When As17Ni6Tb6 (space group I-43m, cubic) is calculated with GGA-PBE, the unit cell volume (Z = 2) is 1136 Å³.
We ran revPBE on GeNi4Si3 (space group Pm, monoclinic) and found that its volume of the conventional unit cell (8 atoms) is 102.3 Å³.
We ran GGA-PBEsol on Ca2O6SrU (space group R-3, rhombohedral) and found that its volume of the unit cell (hexagonal axes, Z = 3) is 465.5 Å³.
We ran PET-OMAD-S (machine-learned potential) on Ru2Si3 (space group P-3m1) and found that its conventional cell volume is 68.89 Å³, its number of formula units Z is 1 and its volume per atom is 13.78 Å³.
When V2Zn3 (space group P-1, triclinic) is calculated with GGA-PBEsol, the unit cell volume is 67.21 Å³ and the number of atoms in the cell is 5.
We ran GGA-PBEsol on Ge4IrPt2 (space group C2/m, monoclinic) and found that its cell volume V is 233.9 Å³ and its number of formula units Z is 2.
We ran r2SCAN+rVV10 on Ba4Bi8Ga (space group Pmm2, orthorhombic) and found that its unit-cell volume is 462.9 Å³ and its number of atoms in the cell is 13.
We ran r²SCAN on B3Ni5 (space group P4/ncc, tetragonal) and found that its volume of the unit cell (32 atoms) is 270.1 Å³ and its volume per atom is 8.440 Å³.
We ran r²SCAN on PtS2Ta (space group P63/mmc, hexagonal) and found that its conventional cell volume (Z = 2) is 139.0 Å³.
We ran GGA-PBE on Cd4O4PY (space group P4/mmm, tetragonal) and found that its volume of the conventional unit cell is 169.3 Å³, its number of formula units Z is 1 and its volume per atom is 16.93 Å³.
When HfIrSi2 (space group Pmn21, orthorhombic) is calculated with SevenNet-0 (machine-learned potential), the cell volume is 123.9 Å³, the number of formula units Z is 2 and the volume per atom is 15.49 Å³.
We ran r²SCAN on AgCl3Cs4 (space group Pm-3m, cubic) and found that its unit cell volume (8 atoms) is 364.0 Å³ and its volume per atom is 45.50 Å³.
When CaMnO6Ti2 (space group P42mc, tetragonal) is calculated with r2SCAN+U, the volume of the conventional unit cell is 432.0 Å³ and the number of atoms in the cell is 40.
We ran HSE06 on Rb2ScSbS4 (space group P2/m) and found that its unit cell volume is 206.8 Å³ and its number of atoms in the cell is 8.
When BaAs (space group P-62m) is calculated with PET-OMat-S (machine-learned potential), the volume of the unit cell (Z = 6) is 444.4 Å³.
When K2CoMnO4 (space group P4mm) is calculated with r²SCAN, the volume of the unit cell is 115.6 Å³ and the number of formula units Z is 1.
When antifluorite Mg2Si is calculated with LDA, the unit-cell volume (Z = 4) is 244.9 Å³.
We ran MACE-MPA-0 (machine-learned potential) on ilmenite CdSnO3 (space group R-3) and found that its unit cell volume (hexagonal axes, 30 atoms) is 405.8 Å³.
When KMnP (space group P4/nmm, tetragonal) is calculated with GGA-PBE (remark: not the ground state), the unit cell volume is 153.9 Å³, the number of formula units Z is 2 and the volume per atom is 25.64 Å³.
When CuAu-ordered InGaP2 (space group P-4m2) is calculated with PBE+D3, the cell volume V (4 atoms) is 93.06 Å³.
We ran MACE-MPA-0+D3(BJ) (machine-learned potential) on UO2Br (space group Cmcm) and found that its unit cell volume (Z = 4) is 330.5 Å³ and its volume per atom is 20.66 Å³.
We ran r2SCAN+rVV10 on Bi2PSbSr6 (space group P21/c, monoclinic) and found that its unit cell volume is 788.2 Å³ and its number of formula units Z is 2.
When Ge3Rb2Te5 (space group C2/m, monoclinic) is calculated with HSE06, the unit cell volume (20 atoms) is 735.5 Å³.
We ran GGA-PBEsol on rocksalt NV (space group Fm-3m, cubic) and found that its volume of the unit cell is 68.27 Å³, its number of formula units Z is 4 and its volume per atom is 8.533 Å³.